DFT results

| Compound | Symmetry | Case | Functional | Remark | Result |
|---|---|---|---|---|---|
| LaNiZn | No. 12 | - | r²SCAN | - | unscreened plasma energy of free electrons 3.92 eV; least unscreened plasma energy over polarisations 2.88 eV; lowest plasmon 12.23 eV; plasmonic quality −ε1/ε2 at 633 nm 0.14; sunlight absorbed by an opaque piece 40 %; daylight through a 10 nm film 24 % |
| PdGaAl | No. 216 | - | SevenNet-0 (machine-learned potential) | - | bulk modulus 108 GPa |
| K2AuU2Se6 | C2/m | - | r²SCAN+rVV10 | - | computed least direct gap 0.31 eV; computed band gap with spin-orbit coupling 0.25 eV |
| La2FeAuC | No. 123 | - | r²SCAN | - | bulk modulus 87 GPa |
| RbBiSn2Cl8 | No. 2 | - | r²SCAN+rVV10 | - | computed least direct gap with spin-orbit coupling 2.33 eV |
| In2NAs | Pmc21 | - | r²SCAN | - | formation energy -0.10 eV per atom |
| La6Sb2AsTe3 | No. 12 | - | r²SCAN+rVV10 | - | shear modulus 33.0 GPa; Young's modulus 83.7 GPa; Poisson ratio 0.27; density 6.36 g/cm³; hydrostatic bulk modulus 60.5 GPa; universal anisotropy index 2.1 |
| BaMgF4 | No. 36 | negative charge carriers (e⁻) | HSE06 + SOC | - | Seebeck coefficient at 600 K (doping 1e+18 per cm³) -502 μV/K; Seebeck coefficient at 600 K (doping 1e+19 per cm³) -306 μV/K; Seebeck coefficient at 600 K (doping 1e+20 per cm³) -130 μV/K |
| NaHf2VF11 | No. 12 | - | r²SCAN+U | has imaginary modes; without LO-TO splitting | highest zone-center phonon frequency 638 cm⁻¹ |
| Ba7Ca2Mn3Cr2O20 | No. 12 | - | r²SCAN+U shifted to the HSE06 gap | - | computed onset above band gap 0.07 eV; onset of direct absorption at 10 per μm 4.84 eV; direct absorption at 589 nm 0.00 per μm; efficiency of an ideal solar cell 0.5 μm thick by direct absorption 7.1 % |
| HoGaO3 | No. 62 | at a temperature of 600 K | r²SCAN | - | lattice thermal conductivity within one 100 nm grain (a) 2.8 W/(m K); lattice thermal conductivity within one 100 nm grain (b) 3.0 W/(m K); lattice thermal conductivity within one 100 nm grain (c) 2.8 W/(m K) |
| FeCoMn | Pnma | +2% uniaxial strain along [010], other dimensions held | TM | - | density of states within about 0.4 eV of the Fermi level 1.302 states/eV per atom |
| ordered MnNiGe0.5Si0.5 | No. 26 | - | r²SCAN | - | largest atomic moment 3.34 μB; magnetisation 0.98 T; size of the spin polarisation at Fermi level 28 %; lead of parallel spins over the best other order 39 meV per magnetic atom |
| FeCo | No. 74 | - | r²SCAN | - | absorption of a small sphere in water (400 to 700 nm) 14 μm²/μm³; absorption of a small sphere in water (700 to 1350 nm) 6.5 μm²/μm³ |
| Sr2BiAlTe5 | No. 36 | - | r²SCAN+rVV10 | - | distance to the next valence band 0.09 eV |
| Cu2AuZn | No. 25 | - | r²SCAN | - | states at the Fermi level 0.28 per eV per atom |
| Sr2Pd3Ag | R-3m | - | r²SCAN | - | volume 21.0 Å³ per atom |
| monoclinic Bi2Te2O5(TeO3)2 | - | bismuth self-interstitial | r²SCAN with HSE06 band edges | further charges may be stable | unpaired electrons (charge -3) 0.00 |
| SrB4O7 | No. 31 | hole-type charge carriers | r²SCAN + SOC | The holes are so heavy that they may hop rather than move in bands, which the calculation assumes | Seebeck coefficient at 300 K (doping 1e+18 per cm³) 765 μV/K; Seebeck coefficient at 300 K (doping 1e+19 per cm³) 567 μV/K; Seebeck coefficient at 300 K (doping 1e+20 per cm³) 369 μV/K; Seebeck coefficient at 300 K (doping 1e+21 per cm³) 173 μV/K |
| Fe3PdAs8 | No. 10 | - | r²SCAN | - | mean Bader charge (Fe) 0.35 e; mean Bader charge (Pd) -0.10 e; mean Bader charge (As) -0.12 e |
| IrBrCl2 | No. 8 | - | r²SCAN + SOC | - | valence spin splitting 15 meV; valence spin splitting coefficient α 0.06 eV Å; conduction spin splitting 15 meV |
| Bi2ZnCrO6 | No. 1 | - | r²SCAN+U | - | bulk over shear modulus 2.31; longitudinal sound speed 3.94 km/s; transverse sound speed 2.07 km/s; mean sound speed 2.31 km/s; Debye temperature 295 K; minimum lattice thermal conductivity 0.82 W/(m K) |
| ScP3O9 | Cc | - | r²SCAN | - | bulk modulus 49 GPa |
| Ti5CoSn3 | No. 193 | - | r²SCAN | - | states at the Fermi level 0.79 per eV per atom |